Pt9Tb2Ge3 [#15]
functional: DFT (r2SCAN)
remark: 4f levels left out
states at Fermi level: 0.35 per eV per atom
unenhanced Sommerfeld coefficient: 11.5 mJ/(mol K²)
density: 16.2 g/cm³
formation energy with spin-orbit coupling: -0.803 eV/atom

DyFe2B2 [I4/mmm]
functional: DFT (r2SCAN)
states at Fermi level: 0.33 per eV per atom
unenhanced Sommerfeld coefficient: 3.90 mJ/(mol K²)
density: 8.32 g/cm³
net moment without 4f moments: 2.98 μB per formula unit

amorphous N50W36Si14
functional: DFT (r2SCAN)
remark: a learned potential made the glass
states at Fermi level: 0.22 per eV per atom
bare Sommerfeld coefficient: 0.61 ×10⁻⁴ k_B/K per atom

SnAmCrEuO6 [#216]
functional: r2SCAN+U
states at Fermi level: 1.00 per eV per atom
unenhanced Sommerfeld coefficient: 23.5 mJ/(mol K²)
density: 8.87 g/cm³
formation energy with spin-orbit coupling: -2.631 eV/atom
states at Fermi level with spin-orbit coupling: 1.12 per eV per atom

Zr7Cu3 metallic glass
functional: DFT (r2SCAN)
remark: a learned potential made the glass
states at Fermi level: 0.97 per eV per atom
bare Sommerfeld coefficient: 2.8 ×10⁻⁴ k_B/K per atom

titanium-zirconium-silicon-boron metallic glass (37 at.% Ti, 27 at.% Zr, 16 at.% Si and 20 at.% B)
functional: DFT (r2SCAN)
remark: a learned potential made the glass
states at Fermi level: 0.75 per eV per atom
bare Sommerfeld coefficient: 2.2 ×10⁻⁴ k_B/K per atom

palladium-copper-silicon metallic glass (81 at.% Pd, 5 at.% Cu and 14 at.% Si)
functional: DFT (r2SCAN)
remark: a learned potential made the glass
states at Fermi level: 0.48 per eV per atom
bare Sommerfeld coefficient: 1.3 ×10⁻⁴ k_B/K per atom